DFT results

tetragonal Sn₂CGe in P4̄m2 by PBE → conventional cell volume (4 atoms) 91.75 Å³, volume per atom 22.94 Å³
Ti6NbMoCo4 in I4/mmm by HSE06 → conventional cell volume (Z = 2) 335.8 Å³
WRh4Zn3 in P4/mmm by r2SCAN → conventional cell volume (8 atoms) 109.7 Å³, volume per atom 13.71 Å³
monoclinic Co₃Pt₂ in C2/m by EAM (force field) → conventional cell volume (10 atoms) 124.6 Å³
tetragonal NiAgCu₂ in I4̄m2 by PBEsol → conventional cell volume (Z = 2) 98.91 Å³, volume per atom 12.36 Å³
KV3Te3 in P-6 by PBEsol → conventional cell volume (14 atoms) 348.0 Å³, volume per atom 24.86 Å³
hexagonal HfZr₃ in P6₃/mmc by r2SCAN → conventional cell volume 185.4 Å³, number of atoms in the cell 8
TiVZn4 in F-43m by r2SCAN → conventional cell volume (Z = 4) 346.3 Å³